Calculated properties

r²SCAN+U+rVV10 gives Cr₃SeI₆Br [No. 156] a mean electron effective mass of 0.85 electron masses.
HSE06+BSE gives the lithium palladium oxide Li₂PdO₂ [No. 71] an energy of the lowest bright exciton of 3.222 eV.
r2SCAN meta-GGA gives the Ca-Pd-In compound Ca₃Pd₆In₂ [No. 229] an interband ε2 (0.5 eV) of 75, an interband ε2 (0.75 eV) of 35, an interband ε2 (1 eV) of 20, an interband ε2 (1.25 eV) of 25, an interband ε2 (1.5 eV) of 20 and an interband ε2 (2 eV) of 16.
r2SCAN meta-GGA predicts that h-thulium orthoferrite has a Curie Weiss temperature without 4f moments of -990 K.